Simulation summary

Task: estimate the r2SCAN+rVV10 result for a film of hexagonal TaB2(0001) on rhombohedral InF3(0001).
Answer: shortest distance across 1.91 Å and interface dipole -0.738 eV

Task: estimate the r2SCAN+rVV10 result for a film of tetragonal Ti4O5(101) on α-CaF2(111).
Answer: shortest distance across 2.05 Å and interface dipole 1.59 eV

Task: estimate the r2SCAN+rVV10 result for a film of face-centered cubic Al(111) on cubic ErNiSb(110), lattice match 2.
Answer: shortest distance across 2.30 Å and interface dipole 0.487 eV

Task: estimate the r2SCAN+rVV10 result for a film of cubic LaTe(100) on tetragonal K2MgH4(001).
Answer: shortest distance across 2.37 Å and interface dipole 1.48 eV

Q: What does r2SCAN+rVV10 give for a film of chalcopyrite MgGeP2(001) on cubic SrO(100)?
A: The shortest distance across is 1.71 Å.

Q: What does r2SCAN+rVV10 give for Cmcm CrB(010) on C2/c Ta2O5(100)?
A: The shortest distance across is 1.84 Å and the interface dipole is -1.62 eV.

Task: estimate the r2SCAN+rVV10 result for a film of body-centered cubic Li(110) on tetragonal CuGaTe2(110).
Answer: shortest distance across 2.42 Å and interface dipole -0.840 eV

Q: What does r2SCAN+rVV10 give for a film of face-centered cubic Pt(110) on trigonal Si3N4(10-10)?
A: The shortest distance across is 2.07 Å and the interface dipole is -0.89 eV.

Task: estimate the r2SCAN+rVV10 result for a film of monoclinic Ta2Se3(10-1) on ferroelectric orthorhombic HfO2(100).
Answer: shortest distance across 2.60 Å and interface dipole -0.493 eV

Q: What does r2SCAN+rVV10 give for F-43m GaAs(100) on P-4m2 Ga2AsP(001) [zincblende (100)], fit 4?
A: The shortest distance across is 2.42 Å and the interface dipole is -0.05 eV.

Q: What does r2SCAN+rVV10 give for a film of hexagonal Zr(0001) on hexagonal Si3N4(10-10)?
A: The shortest distance across is 2.11 Å and the interface dipole is -0.55 eV.

Q: What does r2SCAN+rVV10 give for a film of cubic Y3Al5O12(110) on B3 AlSb(110)?
A: The shortest distance across is 1.76 Å.

Task: estimate the r2SCAN+rVV10 result for a film of cubic NdSe(100) on cubic GaSb(100), lattice match 2.
Answer: shortest distance across 3.10 Å and interface dipole -1.52 eV

Task: estimate the r2SCAN+rVV10 result for a film of face-centered cubic Rh(110) on B1 MgO(100), lattice match 2.
Answer: shortest distance across 2.36 Å and interface dipole 1.55 eV

Task: estimate the r2SCAN+rVV10 result for a film of cubic TiRu(100) on t-ZrO2(001), lattice match 4.
Answer: shortest distance across 1.90 Å and interface dipole -0.600 eV

Task: estimate the r2SCAN+rVV10 result for a film of GdFeO3-type SrRuO3(010) on scheelite-type SrZnF4(001).
Answer: shortest distance across 2.09 Å and interface dipole -0.0933 eV

Task: estimate the r2SCAN+rVV10 result for a film of tetragonal NbP(001) on calcium ferrite-type SrIn2O4(001).
Answer: shortest distance across 2.09 Å and interface dipole 1.10 eV

Q: What does r2SCAN+rVV10 give for a film of cubic LaMg2(111) on orthorhombic Sr2Si(100)?
A: The shortest distance across is 3.09 Å and the interface dipole is 1.45 eV.

Task: estimate the r2SCAN+rVV10 result for a film of hexagonal Sr(0001) on matlockite-type BaHCl(001).
Answer: shortest distance across 3.02 Å and interface dipole 0.620 eV

Task: estimate the r2SCAN+rVV10 result for a film of cubic MgAu(111) on orthorhombic La3TaO7(110).
Answer: shortest distance across 1.90 Å and interface dipole 2.33 eV

Task: estimate the r2SCAN+rVV10 result for a film of cubic Laves phase PrMg2(110) on cubic Y3Al5O12(110).
Answer: shortest distance across 1.96 Å

Q: What does r2SCAN+rVV10 give for a film of hexagonal Tm(10-10) on ReO3-type ScF3(100)?
A: The shortest distance across is 2.26 Å and the interface dipole is -0.802 eV.

Q: What does r2SCAN+rVV10 give for P63/mmc Mg(10-10) on R-3c GaF3(01-12)?
A: The shortest distance across is 1.97 Å and the interface dipole is -2.07 eV.

Q: What does r2SCAN+rVV10 give for a film of cubic TiN(100) on hexagonal MnTe(10-10)?
A: The shortest distance across is 3.11 Å and the interface dipole is -1.59 eV.

Q: What does r2SCAN+rVV10 give for a film of fcc Cu(100) on trigonal PtS2(0001)?
A: The shortest distance across is 2.22 Å and the interface dipole is -0.69 eV.

Q: What does r2SCAN+rVV10 give for a film of face-centered cubic Pt(111) on rhombohedral BaSnF6(11-20)?
A: The shortest distance across is 2.50 Å and the interface dipole is 0.37 eV.

Q: What does r2SCAN+rVV10 give for a film of monoclinic Ni3Sn4(20-1) on low-BaSi2O5(100)?
A: The shortest distance across is 2.30 Å and the interface dipole is 2.12 eV.

Q: What does r2SCAN+rVV10 give for a film of orthorhombic CuSe2(010) on monoclinic BiS2(110)?
A: The shortest distance across is 3.10 Å and the interface dipole is 0.33 eV.

Q: What does r2SCAN+rVV10 give for a film of tetragonal NbPd3(101) on monoclinic BaTi2O5(10-1)?
A: The shortest distance across is 1.94 Å and the interface dipole is 0.92 eV.

Task: estimate the r2SCAN+rVV10 result for a film of body-centered cubic Na(100) on cubic SrO(100).
Answer: shortest distance across 2.49 Å and interface dipole 1.55 eV

Q: What does r2SCAN+rVV10 give for a film of monoclinic TaSe3(10-1) on rhombohedral LaSb5O12(10-11)?
A: The shortest distance across is 1.71 Å and the interface dipole is -1.66 eV.

Task: estimate the r2SCAN+rVV10 result for a film of orthorhombic Ru4Si3(001) on trigonal MgI2(0001).
Answer: shortest distance across 2.87 Å and interface dipole 0.948 eV